Compound, Symmetry, Method, Remark, Result
KInSe, Cmcm, DFT (LDA), -, cell volume 353.1 Å³; number of formula units Z 4
BaPbSn2O6, Amm2, DFT (PBEsol), -, cell volume 278.3 Å³; number of formula units Z 2; volume per atom 13.92 Å³
LaFeIrGa2, I-4m2, MACE-MPA-0 (machine-learned potential), doubtful: it relaxed to a cell whose proportions differ from the given one's by over 8%, cell volume (10 atoms) 188.2 Å³
HP1-SiS2, P21/c, DFT (LDA), -, cell volume (12 atoms) 258.3 Å³
Ba2SnPbO6, Fm-3m, MACE-MPA-0 (machine-learned potential), -, cell volume (40 atoms) 620.8 Å³; volume per atom 15.52 Å³
Zr7Ta8WC16, P-1, DFT (r2SCAN), -, cell volume (32 atoms) 377.9 Å³
TiMoN2, P-6m2, DFT (PBE), -, cell volume (Z = 1) 39.26 Å³; volume per atom 9.814 Å³
As4SeS2, R-3m, rVV10, -, cell volume (hexagonal axes) 473.2 Å³; number of formula units Z 3; volume per atom 22.53 Å³
LaMnSiN, P4/nmm, DFT (PBEsol), -, cell volume (8 atoms) 121.7 Å³; volume per atom 15.21 Å³
BaAg2Sn3, P6/mmm, DFT (PBEsol), -, cell volume 156.7 Å³; number of atoms in the cell 6
SrInGeH, P3m1, r2SCAN+rVV10, -, cell volume (Z = 1) 86.20 Å³
Al2PSb, Pmc21, DFT (r2SCAN), -, cell volume (8 atoms) 197.1 Å³
stannite Cu2ZnGeS4, I-42m, r2SCAN+SOC, -, cell volume 296.3 Å³; number of formula units Z 2
H2CdO2, P-3m1, PBE+D3(BJ), -, cell volume (Z = 1) 50.10 Å³; volume per atom 10.02 Å³
LaScRh, P4/nmm, HSE12, -, cell volume (Z = 2) 143.8 Å³
fluorite-type CoSi2, Fm-3m, DFT (PBE), -, cell volume 153.8 Å³; number of formula units Z 4